Simulation summary

| compound | space group | theory | remark | result |
|---|---|---|---|---|
| PtRb2Sb | No. 63 | r2SCAN+rVV10 | - | unit cell volume (16 atoms) 536.0 Å³ |
| Ag2CsF3 | No. 71 | r2SCAN+D3(BJ)-ATM+SOC | - | cell volume V 224.9 Å³; number of atoms in the cell 12; volume per atom 18.74 Å³ |
| Ba2GeTe4 | P21/m | r²SCAN | - | volume of the unit cell 545.0 Å³; number of atoms in the cell 14; volume per atom 38.93 Å³ |
| SnBaK2Se4 | No. 122 | GGA-PBE | - | unit-cell volume (32 atoms) 1088 Å³ |
| TaNBr | P3m1 | DFT-LDA | - | conventional cell volume (Z = 4) 196.9 Å³ |
| NbNa3O4 | No. 12 | HSE | - | unit-cell volume 781.4 Å³; number of formula units Z 8 |
| GeSc2Se4 | No. 160 | DFT-LDA | - | unit cell volume (hexagonal axes, 21 atoms) 470.9 Å³ |
| Al2GaInP4 | No. 121 | PET-OMAD-S+D3(BJ) (machine-learned potential) | - | volume of the conventional unit cell 334.5 Å³; number of formula units Z 2 |
| Li4MoO4 | I4/m | MACE-MPA-0 (machine-learned potential) | - | cell volume (Z = 2) 203.4 Å³ |
| AlMnSr2Te5 | No. 36 | r2SCAN+rVV10 | - | cell volume (Z = 4) 1149 Å³ |
| AlCsO2 | No. 141 | rVV10 | - | cell volume V 275.0 Å³; number of atoms in the cell 16 |
| In3Lu3Te5Se | No. 8 | GGA-PBEsol | doubtful: it relaxed to a cell whose proportions differ from the given one's by over 8% | unit cell volume 729.1 Å³; number of formula units Z 2; volume per atom 30.38 Å³ |
| VK2F5 | No. 71 | r2SCAN+U | - | unit-cell volume (Z = 2) 264.2 Å³ |
| ordered Cs0.5K0.5BeBr3 | No. 8 | PET-OMat-S+D3(BJ) (machine-learned potential) | - | unit cell volume (20 atoms) 614.9 Å³ |
| V2RhS4 | No. 12 | r²SCAN | - | volume of the unit cell (Z = 2) 224.3 Å³ |
| CrVMoTiC2 | No. 99 | r²SCAN | - | volume of the unit cell (6 atoms) 66.81 Å³ |
| SnRh2Ba | No. 166 | MACE-MPA-0 (machine-learned potential) | - | volume of the unit cell (hexagonal axes) 312.6 Å³; number of atoms in the cell 12 |
| Ag3ZrTe4 | P-43m | r²SCAN | - | unit cell volume 267.1 Å³; number of atoms in the cell 8; volume per atom 33.39 Å³ |
| FePbBr4 | No. 12 | r2SCAN+U+rVV10 | - | cell volume (Z = 2) 365.5 Å³ |
| Al2YScO6 | No. 164 | r²SCAN | - | volume of the unit cell (Z = 1) 110.3 Å³ |
| Pd3IrAs8 | No. 148 | r²SCAN | - | cell volume (hexagonal axes, 36 atoms) 651.8 Å³ |
| ordered Cd0.75Zn0.25Se0.5Te0.5 | No. 160 | r2SCAN+SOC | - | unit-cell volume (hexagonal axes, 24 atoms) 727.4 Å³; volume per atom 30.31 Å³ |
| Sr2HfTiO6 | I4/m | SevenNet-0 (machine-learned potential) | - | volume of the conventional unit cell (20 atoms) 261.5 Å³ |
| GaAl5As6 | P-4m2 | GFN1-xTB (tight binding) | - | unit cell volume (12 atoms) 264.7 Å³ |